Calculated properties

| compound | symmetry | theory | E_above_hull [meV per atom] | cohesion energy [eV/atom] | electronic DOS g(EF) [per eV per atom] | bare electronic specific heat coefficient γ [mJ/(mol K²)] | density ρ [g/cm3] |
|---|---|---|---|---|---|---|---|
| GePdSr | P213, cubic | r²SCAN | 0.0 | 4.05 | 0.21 | 1.50 | 6.06 |
| Cu3Ni | Cmmm, orthorhombic | r²SCAN | 24 | 4.06 | 0.47 | 4.40 | 9.31 |